DFT-r2SCAN gives AlPtTa (space group F-43m, no. 216) a mean phonon frequency (Ta) of 151 cm-1, a mean phonon frequency (Pt) of 141 cm-1 and a mean phonon frequency (Al) of 297 cm-1.

DFT-r2SCAN gives NbY$_{2}$KO$_{6}$ (space group C2/m, no. 12) a static dielectric constant of 14.1.

DFT-PBEsol gives Mg2CdZn2Se5 (space group I-4m2) an elastic constant C13 of 46.96 GPa, an elastic constant C33 of 72.13 GPa, an elastic constant C44 of 25.49 GPa, a Poisson's ratio (Hill average) of 0.344, a longitudinal speed of sound in a polycrystal of 4.195 km/s and a transverse speed of sound in a polycrystal of 2.046 km/s.

DFT-r2SCAN gives Ca$_{7}$Sr$_{2}$ (space group P-62m, no. 189) a mean Bader basin volume (Sr) of 41.3 Å³ and a mean Bader basin volume (Ca) of 47.3 Å³.

r2SCAN+rVV10 predicts that HgSbP (space group P3m1, no. 156) (300 K) has a lattice thermal conductivity of 1.4 W/(m K), an isotopically pure lattice thermal conductivity of 1.4 W/(m K), a lattice thermal conductivity in 100 nm grains of 1.3 W/(m K), a lattice thermal diffusivity of 0.86 mm²/s, an isochoric heat capacity of 1.67 MJ/(m³ K) and a heat capacity weighted anharmonic linewidth percent of frequency of 3.2.

DFT-r2SCAN predicts that NaCaRh4Ge4 (space group P4/mmm, #123) has a quadrupole coupling size (Ca) of 2.31 MHz, a highest NQR line (Ca) of 0.496 MHz, a field gradient Vzz (Rh) of 1.40 ×10²¹ V/m² and a field gradient's asymmetry (Rh) of 0.01.

DFT-r2SCAN predicts that ordered Ba$_{0.5}$Sr$_{0.25}$Ca$_{0.25}$Te (space group P2/m, no. 10) has a bulk modulus of 34 GPa.

r2SCAN+rVV10 with independent particles and HSE06's gap, at long wavelengths predicts that corundum-type indium(III) sulfide has a long-wave birefringence by independent particles of 0.028 and a long-wave refractive index by independent particles of 2.74. In the lab, In2S3 (γ, P-3m1) shows a refractive index of 3.06 (300 K, As-doped).

r2SCAN with HSE06 band edges gives Ti2Pd3 on Si(111) (remark: this method failed its lab check) an electron barrier of 0.47 eV and a hole barrier of 0.65 eV.

PBEsol+DMFT gives NiZrO3 (space group R-3) a largest lasting moment of a d shell in the paramagnet of 1.883 μB and a largest instantaneous moment of a d shell of 1.917 μB.

DFT-PBEsol predicts that a (110) film of TiAu2Al (about 9 Å thick, with In for the outermost Al) has a density of states within about 0.2 eV of the Fermi level of 0.764 states/eV per atom, a spin polarisation near the Fermi level of 1.76 % and a largest spin moment on one atom of 0.457 μB.

r2SCAN+rVV10 predicts that La$_{4}$SrTe$_{5}$ (space group I4/mmm, no. 139) has a states at the Fermi level of 0.61 per eV per atom.

r2SCAN with spin–orbit coupling gives RhCoFe$_{6}$ (space group P4/mmm, no. 123) a spin magnetisation of 2.34 T.

r2SCAN+rVV10 predicts that R-3m NaTmS2(10-14) on Fm-3m Rb2Te(110) has a work of separation of 0.34 J/m², a shortest distance across of 3.13 Å and an interface dipole of 0.62 eV.

r2SCAN+U predicts that SrFeO2Br (space group C2/m) has an energy above hull of 19 meV/atom and a density of 4.43 g/cm³.

r2SCAN+rVV10 gives Ba4RhCuZn2 (space group P-6m2) a plasma frequency of 2.24 eV, a rms Fermi velocity of 3.53 ×10⁵ m/s, a resistivity times mean free path of 39.0 ×10⁻¹⁶ Ω m², a lowest plasma frequency of 2.20 eV, a highest plasma frequency of 2.31 eV and a resistivity times mean free path along best axis of 36.6 ×10⁻¹⁶ Ω m².

DFT-r2SCAN gives Ti2FeIrSb2 (space group R3m) a site moments (Fe) of 1.90 μB.

DFT-r2SCAN gives neutral v$_{O}$ in calcium pyrotantalate (space group Fd-3m, no. 227) (lattice site 8a (0.12 0.12 0.12), μ_O at the O-rich limit) a unrelaxed formation energy of 6.84 eV.

r2SCANh predicts that ZnBe4(CN2)5 (space group I-4) has an electronic permittivity of 3.46, a lowest optical vibration at Γ of 158 cm⁻¹ and a highest vibration at Γ, with the longitudinal shift of 2328 cm⁻¹.

DFT-r2SCAN predicts that Zr5Ga2Bi (space group I4/mcm) (remark: metallic, and in good metals electrons carry most of the heat) has a bulk over shear modulus of 1.83, a longitudinal sound speed of 5.00 km/s, a transverse sound speed of 2.81 km/s, a mean sound speed of 3.13 km/s, a Debye temperature of 336 K and a minimum lattice thermal conductivity of 0.77 W/(m K).

DFT-HSE06 gives BiYbBa$_{2}$Na$_{3}$Sb$_{2}$ (space group Amm2, no. 38) a calculated least direct gap of 1.24 eV, a calculated band gap with spin-orbit coupling of 0.92 eV and a calculated least direct gap with spin-orbit coupling of 0.92 eV.

DFT-HSE06 predicts that NiAl2S4 (space group Imma) has a calculated least direct gap of 1.83 eV.

DFT (LDA) gives hexagonal dichromium nitride a density of states within about 0.4 eV of the Fermi level of 1.052 states/eV per atom.

r2SCAN+rVV10 shifted to the HSE06 gap gives MnLaBa$_{2}$Te$_{5}$ (space group Cmc2$_{1}$, no. 36) a refractive index at long wavelengths of 3.16, an electronic permittivity of 9.98, a refractive index at 589 nm of 2.39, a birefringence at long wavelengths of 0.624, a birefringence at 589 nm of 0.809 and an onset of direct absorption at 1 per μm of 0.77 eV.

DFT-r2SCAN predicts that NbAg2Zn3 (space group P4/mmm) has a nearest neighbours (Ag–Zn) of 2.77 Å and a nearest neighbours (Nb–Zn) of 2.83 Å.

DFT-r2SCAN predicts that Hf2TiNiCu2Al3 (space group Amm2) has a states at Fermi level with spin-orbit coupling of 0.42 per eV per atom and a cohesive energy with spin-orbit coupling of 4.92 eV/atom.

MACE-MPA-0 (machine-learned potential) predicts that RhSn2 (space group I4/mcm) has a formation energy of -0.42 eV/atom.

DFT-r2SCAN gives zinc-blende aluminium phosphide (space group F-43m, no. 216) a mean on site force constant (Al) of 180 N/m and a mean on site force constant (P) of 199 N/m.

HISS gives chalcopyrite AIS (uniaxial strain ∥ [100]: +2%, transverse dimensions constant) a lowest optical phonon at the zone centre (negative if imaginary) of 43.51 cm⁻¹.

r2SCAN+rVV10 predicts that SnBeCs$_{2}$Se$_{4}$ (space group Fddd, no. 70) has a formation energy of -1.04 eV/atom.

DFT-r2SCAN predicts that the (110) surface of RbHg2GaO4 (space group P42/n) has a surface ionization energy of 5.90 eV.

DFT-HSE06 predicts that C on O's site next to interstitial Cu in α-quartz SiO2 (space group P3221) (remark: the host may rearrange around C_O–Cu_i(-3); C_O–Cu_i(-3) may not be converged) has a transition level above valence band (-1/-3) of 7.47 eV and a transition level below conduction band (-1/-3) of 0.31 eV.